Simulation summary

When Pb3SnHgS5 (space group R3m) is calculated with PET-OMat-S (machine-learned potential), the unit cell volume (hexagonal axes) is 765.4 Å³ and the number of formula units Z is 3.

When RaCuOsO5 (space group C2/c) is calculated with r2SCAN+U, the unit cell volume (Z = 4) is 453.8 Å³.